First-principles data

CaGe₂PtRh [I4̄m2, No. 119]
functional: DFT (r2SCAN)
plasma frequency: 3.94 eV
rms Fermi velocity: 4.46 ×10⁵ m/s
resistivity times mean free path: 16.1 ×10⁻¹⁶ Ω m²
lowest plasma frequency: 3.75 eV
highest plasma frequency: 4.28 eV
resistivity times mean free path along best axis: 15.9 ×10⁻¹⁶ Ω m²

Co₅Pt₄ [I4/mmm, No. 139]
functional: DFT (r2SCAN)
plasma frequency: 5.55 eV
rms Fermi velocity: 4.48 ×10⁵ m/s
resistivity times mean free path: 10.2 ×10⁻¹⁶ Ω m²
lowest plasma frequency: 5.41 eV
highest plasma frequency: 5.82 eV
resistivity times mean free path along best axis: 8.09 ×10⁻¹⁶ Ω m²